Computed values

Within DFT-PBEsol, AlB2-type NbB2 (P6/mmm) (uniaxial strain ∥ [0001]: -0.5%) is found to have a mean transverse strain of 0.134 %.
Within DFT-PBEsol, alpha-Mg3Sb2 (uniaxial strain ∥ [11-20]: -1.5%) is found to have a mean transverse strain of 0.489 %.
Within DFT-PBEsol, B2NP (P3m1) (+0.8% uniaxial strain along [1-100]) is found to have a mean transverse strain of -0.109 %.
Within DFT-r2SCAN, HfOs2 (P63/mmc) (+0.75% uniaxial strain along [11-20]) is found to have a mean transverse strain of -0.243 %.
Within DFT-PBEsol, MgHgS2 (P-4m2) (-2% uniaxial strain along [001]) is found to have a mean transverse strain of 0.802 %.
Within DFT-PBEsol, zinc-blende ZnS (uniaxial strain ∥ [110]: +2%) (remark: doubtful) is found to have a mean transverse strain of -0.570 %.
Within PBE+D3(BJ), TiS2 (P-3m1) (+1.5% uniaxial strain along [11-20]) is found to have a mean transverse strain of -0.268 %.
tetragonal RuNiCuAl (P4mm) (uniaxial strain ∥ [001]: +2%) was studied in DFT-PBEsol (remark: doubtful), where its mean transverse strain equals -0.788 %.
InGaN2 (R3m) (+3.6% uniaxial strain along [0001]) was studied in DFT-PBEsol, where its mean transverse strain equals -0.778 %.
Within DFT-PBEsol, trigonal MnSnNP (P3m1) (uniaxial strain ∥ [1-100]: -0.5%) is found to have a mean transverse strain of 0.123 %.
Within DFT-PBE, rhombohedral Pb2SSe (R-3m) (uniaxial strain ∥ [0001]: +4.5%) is found to have a mean transverse strain of -1.427 %.
Within DFT-PBEsol, rhombohedral LiScS2 (R-3m) (uniaxial strain ∥ [1-100]: +1.5%) is found to have a mean transverse strain of -0.317 %.
Within DFT-PBEsol, hexagonal La2O3 (P-3m1) (uniaxial strain ∥ [11-20]: +0.5%) is found to have a mean transverse strain of -0.211 %.
trigonal ZrSiC2 (P3m1) (uniaxial strain ∥ [11-20]: -1.2%) was studied in DFT-r2SCAN, where its mean transverse strain equals 0.334 %.
rhombohedral GeC (R-3m) (uniaxial strain ∥ [0001]: +1.2%) was studied in DFT-PBEsol, where its mean transverse strain equals -0.088 %.
Within DFT-PBEsol, B11 ZrAg (P4/nmm) (+1.2% uniaxial strain along [110]) is found to have a mean transverse strain of -0.347 %.